fluorite-type HgF2(111)/hexagonal ZnO(0001)A heterojunction | r²SCAN+rVV10 with HSE06 band edges | valence band offset of HgF2 with respect to ZnO: -1.78 eV | conduction band offset of HgF2 with respect to ZnO: -1.81 eV
cubic Si(111)/monoclinic ZnSiO3(100) heterojunction | r²SCAN+rVV10 with HSE06 band edges | valence band offset of Si with respect to ZnSiO3: 2.98 eV | conduction band offset of Si with respect to ZnSiO3: -1.46 eV
anti-Ruddlesden–Popper Ca4Bi2O(001)/orthorhombic GeAsSe(001) heterojunction | r²SCAN+rVV10 with HSE06 band edges | valence band offset of Ca4Bi2O with respect to GeAsSe: 2.59 eV | conduction band offset of Ca4Bi2O with respect to GeAsSe: 1.24 eV
P4mm PbTiO3(100) on Fd-3m Si(110) | r²SCAN+rVV10 with HSE06 band edges | valence band offset of PbTiO3 with respect to Si: -1.89 eV | conduction band offset of PbTiO3 with respect to Si: -0.15 eV
perovskite YScO3(100)/cubic BP(110) heterojunction | r²SCAN+rVV10 with HSE06 band edges | valence band offset of YScO3 with respect to BP: -3.12 eV | conduction band offset of YScO3 with respect to BP: 1.24 eV
cubic BeS(100)/marcasite-type OsSb2(101) heterojunction | r²SCAN+rVV10 with HSE06 band edges | valence band offset of BeS with respect to OsSb2: -0.770 eV | conduction band offset of BeS with respect to OsSb2: 2.42 eV
P42/mnm SnO2(100) on Fm-3m AgBr(110) | r²SCAN+rVV10 with HSE06 band edges | valence band offset of SnO2 with respect to AgBr: -1.97 eV | conduction band offset of SnO2 with respect to AgBr: -1.06 eV
rhombohedral KHoS2(10-14)/2H-AgAlO2(10-10) heterojunction | r²SCAN+rVV10 with HSE06 band edges (remark: 4f levels left out) | valence band offset of KHoS2 with respect to AgAlO2: 0.51 eV | conduction band offset of KHoS2 with respect to AgAlO2: 0.81 eV
tetragonal CuGaSe2(101)/tetragonal AgGaS2(101) heterojunction | HSE (remark: not checked against measurements) | valence band offset of CuGaSe2 with respect to AgGaS2: 0.91 eV | conduction band offset of CuGaSe2 with respect to AgGaS2: 0.01 eV
F-43m ZnS(110) on F-43m TiNiSn(110) | r²SCAN+rVV10 with HSE06 band edges | valence band offset of ZnS with respect to TiNiSn: -1.68 eV | conduction band offset of ZnS with respect to TiNiSn: 1.12 eV
hexagonal WS2(0001)/orthorhombic BaTiO3(100) heterojunction | r²SCAN+rVV10 with HSE06 band edges | valence band offset of WS2 with respect to BaTiO3: 1.67 eV | conduction band offset of WS2 with respect to BaTiO3: -0.35 eV
orthorhombic Sr2Ta2O7(010)/tetragonal CuInSe2(110) heterojunction | r²SCAN+rVV10 with HSE06 band edges | valence band offset of Sr2Ta2O7 with respect to CuInSe2: -3.28 eV | conduction band offset of Sr2Ta2O7 with respect to CuInSe2: 0.335 eV
rhombohedral AgScO2(11-20)/monoclinic ZnV2O6(201) heterojunction | r²SCAN+rVV10 with HSE06 band edges | valence band offset of AgScO2 with respect to ZnV2O6: 2.18 eV | conduction band offset of AgScO2 with respect to ZnV2O6: 2.12 eV
cubic GaAs(110)/hexagonal GdInO3(11-20) heterojunction | r²SCAN+rVV10 with HSE06 band edges (remark: 4f levels left out) | valence band offset of GaAs with respect to GdInO3: 2.49 eV | conduction band offset of GaAs with respect to GdInO3: 0.26 eV
R-3 SbI3(01-12) on I-42d CuInSe2(101) | r²SCAN+rVV10 with HSE06 band edges | valence band offset of SbI3 with respect to CuInSe2: -0.73 eV | conduction band offset of SbI3 with respect to CuInSe2: 0.72 eV
chalcopyrite MgGeP2(001)/tetragonal AlInAs2(001) [zincblende (100)] heterojunction | HSE (remark: not checked against measurements) | valence band offset of MgGeP2 with respect to AlInAs2: -0.51 eV | conduction band offset of MgGeP2 with respect to AlInAs2: 0.16 eV
cubic SiGe(110)/tetragonal CuAlSe2(110) heterojunction | r²SCAN+rVV10 with dielectric-dependent hybrid r²SCAN band edges (remark: not checked against measurements) | valence band offset of SiGe with respect to CuAlSe2: 1.21 eV
ε-GaSe(0001)/trigonal CaI2(0001) heterojunction | r²SCAN+rVV10 with HSE06 band edges | valence band offset of GaSe with respect to CaI2: 1.43 eV | conduction band offset of GaSe with respect to CaI2: -1.07 eV
hexagonal ScAl3C3(0001)/orthorhombic LaYO3(110) heterojunction | r²SCAN+rVV10 with HSE06 band edges | valence band offset of ScAl3C3 with respect to LaYO3: 3.95 eV | conduction band offset of ScAl3C3 with respect to LaYO3: -1.68 eV
tetragonal InGaP2(100) [zincblende (110)]/orthorhombic SiSe2(010) heterojunction | r²SCAN+rVV10 with HSE06 band edges | valence band offset of InGaP2 with respect to SiSe2: 1.07 eV | conduction band offset of InGaP2 with respect to SiSe2: 0.19 eV
trigonal ZrS2(0001)/β-Ba2TiO4(001) heterojunction | r²SCAN+rVV10 with HSE06 band edges | valence band offset of ZrS2 with respect to Ba2TiO4: -0.602 eV | conduction band offset of ZrS2 with respect to Ba2TiO4: -4.70 eV
cubic ZnSe(110)/rhombohedral Bi2Te3(0001) heterojunction | r²SCAN+rVV10 with HSE06 band edges | valence band offset of ZnSe with respect to Bi2Te3: -0.664 eV | conduction band offset of ZnSe with respect to Bi2Te3: 1.42 eV
trigonal Ag2BaS2(0001)/monoclinic YTaO4(001) heterojunction, fit 2 | r²SCAN+rVV10 with HSE06 band edges | valence band offset of Ag2BaS2 with respect to YTaO4: 3.28 eV | conduction band offset of Ag2BaS2 with respect to YTaO4: -0.369 eV
trigonal ZrSe2(0001)/monoclinic Nb2O5(111) heterojunction | r²SCAN+rVV10 with HSE06 band edges | valence band offset of ZrSe2 with respect to Nb2O5: 2.05 eV | conduction band offset of ZrSe2 with respect to Nb2O5: -1.21 eV
cubic MgSe(100)/hexagonal WSe2(0001) heterojunction | r²SCAN+rVV10 with HSE06 band edges | valence band offset of MgSe with respect to WSe2: -0.395 eV | conduction band offset of MgSe with respect to WSe2: 0.726 eV
cubic BaO(100)/rhombohedral Ba3W2O9(01-12) heterojunction | r²SCAN+rVV10 with HSE06 band edges | valence band offset of BaO with respect to Ba3W2O9: 2.17 eV | conduction band offset of BaO with respect to Ba3W2O9: 0.471 eV
P63mc InN(10-10) on P21/c La2SiO5(010) | r²SCAN+rVV10 with HSE06 band edges | valence band offset of InN with respect to La2SiO5: 2.07 eV | conduction band offset of InN with respect to La2SiO5: -3.49 eV
tetragonal AgGaSe2(110)/tetragonal CdGeAs2(110) heterojunction, fit 3 | HSE (remark: this method missed its lab check) | valence band offset of AgGaSe2 with respect to CdGeAs2: -0.70 eV | conduction band offset of AgGaSe2 with respect to CdGeAs2: 0.24 eV
cubic CdS(110)/trigonal SiO2(01-11) heterojunction | r²SCAN+rVV10 with HSE06 band edges | valence band offset of CdS with respect to SiO2: 2.56 eV | conduction band offset of CdS with respect to SiO2: -3.19 eV
Fddd Ag2SO4(111) on C2/c YNbO4(010) | r²SCAN+rVV10 with HSE06 band edges | valence band offset of Ag2SO4 with respect to YNbO4: 1.69 eV | conduction band offset of Ag2SO4 with respect to YNbO4: -0.332 eV
trigonal PtS2(0001)/trigonal GaAsO4(0001) heterojunction | r²SCAN+rVV10 with HSE06 band edges | valence band offset of PtS2 with respect to GaAsO4: 2.42 eV | conduction band offset of PtS2 with respect to GaAsO4: -1.69 eV
R-3m LaSb5O12(10-14) on Fm-3m NaBr(110) | r²SCAN+rVV10 with HSE06 band edges | valence band offset of LaSb5O12 with respect to NaBr: -0.711 eV | conduction band offset of LaSb5O12 with respect to NaBr: -1.34 eV